First-principles data

compound & symmetry & system & method & remark & CBM effective mass [mₑ] \\
\hline
triclinic SrMn(PO4)2 & #2 & - & r2SCAN+U & - & 20.00 \\
tetragonal lanthanum yttrium lithium sulfide LaY4LiS8 & #82 & - & DFT-r2SCAN & - & 0.61 \\
monoclinic scandium indium aluminum nitride Sc2InAlN4 & #12 & - & rSCAN & doubtful & 0.63 \\
GeP & P-3m1 & sheet, 2 layers & rev-vdW-DF2 & - & 0.34 \\